Calculated properties

- Ba2CaIn2P4 (C2/m): r2SCAN+rVV10 √⟨u²⟩ per Cartesian component for Ba at 298 K 0.109 Å, √⟨u²⟩ per Cartesian component for Ca at 298 K 0.106 Å, √⟨u²⟩ per Cartesian component for In at 298 K 0.100 Å, √⟨u²⟩ per Cartesian component for P at 298 K 0.099 Å